## bilayer with PbI2 on top of GeBi2Te4
HSE06 with r²SCAN's spin-orbit shift results
calculated upper sheet's gap: 2.54 eV